DFT results

Task: estimate the PBE+D3(BJ) result for AlInP2 in P-4m2, no. 115.
Answer: cell volume 90.94 Å³ and number of formula units Z 1

Task: estimate the DFT (PBEsol) result for ZnCuNiY in R3m, no. 160.
Answer: unit cell volume (hexagonal axes) 197.4 Å³, number of formula units Z 3 and volume per atom 16.45 Å³

Q: What does PBE0 give for eitelite Na2MgC2O6?
A: The unit cell volume (hexagonal axes, Z = 3) is 346.8 Å³.

Q: What does r2SCAN meta-GGA give for YAgS2 in R-3m, no. 166?
A: The volume of the unit cell (hexagonal axes, Z = 3) is 257.4 Å³.

Task: estimate the r2SCAN meta-GGA result for Zr2CuGa3 in Cm.
Answer: unit-cell volume 201.7 Å³, number of atoms in the cell 12 and volume per atom 16.81 Å³

Task: estimate the PET-OMat-S (machine-learned potential) result for BiHf6Sb in P-6m2, no. 187.
Answer: unit-cell volume (8 atoms) 178.1 Å³ and volume per atom 22.27 Å³

Q: What does r2SCAN meta-GGA give for IrAuO4 in P4_2/m, no. 84?
A: The unit cell volume is 365.3 Å³ and the number of formula units Z is 4.

Q: What does r²SCAN+D3(BJ) give for H4SnN2F2 in C2/m, no. 12?
A: The volume of the conventional unit cell is 164.7 Å³ and the number of atoms in the cell is 18.

Q: What does DFT (PBE) give for monoclinic Bi2O3?
A: The unit cell volume is 333.4 Å³ and the number of formula units Z is 4.

Task: estimate the r2SCAN meta-GGA result for HfTaCr4 in F-43m.
Answer: volume of the conventional unit cell 338.6 Å³ and number of atoms in the cell 24

Task: estimate the DFT (PBEsol) result for SnSi7C8 in Cm, no. 8.
Answer: conventional cell volume 350.5 Å³, number of formula units Z 2 and volume per atom 10.95 Å³

Q: What does r²SCAN+D3(BJ) give for VW2Se6 in Cm, no. 8?
A: The cell volume (Z = 2) is 363.5 Å³ and the volume per atom is 20.19 Å³.